Computed values

- I-42d CuAlS2(101) on Pnma LaScO3(001): r²SCAN+rVV10 with HSE06 band edges Ev(CuAlS2) - Ev(LaScO3) 2.62 eV, Ec(CuAlS2) - Ec(LaScO3) -0.08 eV
- W3NbS6Te2 in Imm2, on the lattice of W3VS6Te2: rev-vdW-DF2 density of electronic states g(E) within roughly 0.4 eV on either side of the Fermi level 0.309 states/eV per atom